Calculations on Zr5Ti4Ir4 (space group I4/m) with DFT (r2SCAN) yield an absorption cross section per unit volume of a small sphere in water from 400 to 700 nm of 14 μm²/μm³ and an absorption cross section per unit volume of a small sphere in water from 700 to 1350 nm of 5.3 μm²/μm³.
Calculations on Mg4AgSn (space group C2/c) with DFT (r2SCAN) yield an absorption cross section per unit volume of a small sphere in water from 400 to 700 nm of 9.4 μm²/μm³ and an absorption cross section per unit volume of a small sphere in water from 700 to 1350 nm of 2.7 μm²/μm³.
With DFT (r2SCAN), we obtain for LaYIn6 (space group P4/mmm) an absorption cross section per unit volume of a small sphere in water from 400 to 700 nm of 15 μm²/μm³ and an absorption cross section per unit volume of a small sphere in water from 700 to 1350 nm of 3.5 μm²/μm³.
Calculations on CrBe12 (space group I4/mmm) with DFT (r2SCAN) yield an absorption cross section per unit volume of a small sphere in water from 400 to 700 nm of 13 μm²/μm³ and an absorption cross section per unit volume of a small sphere in water from 700 to 1350 nm of 5.5 μm²/μm³.